{"compound": "silver manganese chromium sulfide Ag3MnCr8S16", "space_group": "R3m", "method": "r²SCAN", "magnetic moment [μB per formula unit]": 26.02}
{"compound": "BaIrAsO6", "space_group": "P312", "method": "HISS", "remark": "another spin order may be lower", "magnetic moment per formula unit [μB]": 2.00}
{"compound": "Lu2HfO5", "space_group": "Cmc21", "method": "PBE0", "magnetic moment [μB per formula unit]": 0.00}
{"compound": "Cs2RbUCl6", "space_group": "Pmmn", "method": "r2SCAN+U", "net moment [μB/formula unit]": 3.0}